## calcium osmium phosphide CaOs2P2 (I4/mmm)
r2SCAN meta-GGA results
permittivity at 633 nm (ε1): 9.7
permittivity at 633 nm (ε2): 7.5

## strontium rhodium antimonide Sr2RhSb2 (C2/m)
r2SCAN+rVV10 results
permittivity at 633 nm (ε1): 3.6
permittivity at 633 nm (ε2): 8.9

## intermetallic IrCu2Zn2 (C2/c)
r2SCAN meta-GGA results
permittivity at 633 nm (ε1): -8.1
permittivity at 633 nm (ε2): 18

## strontium rhodium boride Sr2Rh5B2 (R-3m)
r2SCAN meta-GGA results
permittivity at 633 nm (ε1): -3.8
permittivity at 633 nm (ε2): 14

## scandium nickel arsenide ScNi5As (P4/mmm)
r2SCAN meta-GGA results
permittivity at 633 nm (ε1): -9.3
permittivity at 633 nm (ε2): 27

## intermetallic Li2Mg8Ni (C2/m)
r2SCAN meta-GGA results
permittivity at 633 nm (ε1): -26
permittivity at 633 nm (ε2): 26

## AgAu2Bi (P4/mmm)
r2SCAN meta-GGA results
permittivity at 633 nm (ε1): -8.9
permittivity at 633 nm (ε2): 20

## NiPd3Te2 (Ibam)
r2SCAN meta-GGA results
permittivity at 633 nm (ε1): -4.3
permittivity at 633 nm (ε2): 12

## intermetallic NiIn3Sn (C2/m)
r2SCAN meta-GGA results
permittivity at 633 nm (ε1): -19
permittivity at 633 nm (ε2): 28

## intermetallic Mg4Ag15Al (P4/mmm)
r2SCAN meta-GGA results
permittivity at 633 nm (ε1): -15
permittivity at 633 nm (ε2): 1.8

## intermetallic TaW (Cm)
r2SCAN meta-GGA results
permittivity at 633 nm (ε2): 22

## dysprosium platinum germanide DyPtGe (Pnma)
r2SCAN meta-GGA results
permittivity at 633 nm (ε1): 2.9
permittivity at 633 nm (ε2): 14

## cobalt nitride Co2N (Cmmm)
r2SCAN meta-GGA results
permittivity at 633 nm (ε1): -1.4
permittivity at 633 nm (ε2): 30

## strontium calcium nitride SrCaN (R3m)
r2SCAN+rVV10 results
permittivity at 633 nm (ε1): 6.3
permittivity at 633 nm (ε2): 3.1

## calcium platinum germanide Ca3Pt2Ge3 (Cmcm)
r2SCAN meta-GGA results
permittivity at 633 nm (ε1): 4.4
permittivity at 633 nm (ε2): 12

## lanthanum copper arsenide LaCuAs2 (I4/mmm)
r2SCAN meta-GGA results
permittivity at 633 nm (ε1): 5.9
permittivity at 633 nm (ε2): 11

## intermetallic Ni4Cu3Sn (Pmma)
r2SCAN meta-GGA results
permittivity at 633 nm (ε1): -7.8
permittivity at 633 nm (ε2): 17

## intermetallic HfCu2Al5 (I4/mmm)
r2SCAN meta-GGA results
permittivity at 633 nm (ε1): 4.1
permittivity at 633 nm (ε2): 28

## orthorhombic CMo2
r2SCAN meta-GGA results
permittivity at 633 nm (ε1): 3.3
permittivity at 633 nm (ε2): 24

## Rh2ZrAl (P4/mmm)
r2SCAN meta-GGA results
permittivity at 633 nm (ε1): 3.3
permittivity at 633 nm (ε2): 19

## SrGa2Ge2 (Pnma)
r2SCAN meta-GGA results
permittivity at 633 nm (ε1): 25
permittivity at 633 nm (ε2): 23

## ZrCo2Ge2 (I4/mmm)
r2SCAN meta-GGA results
permittivity at 633 nm (ε1): 5.0
permittivity at 633 nm (ε2): 14

## gold tin antimonide AuSn3Sb2 (Immm)
r2SCAN+rVV10 results
permittivity at 633 nm (ε1): -31
permittivity at 633 nm (ε2): 24

## intermetallic HoGa3 (P6_3/mmc)
r2SCAN meta-GGA results
permittivity at 633 nm (ε1): -19
permittivity at 633 nm (ε2): 38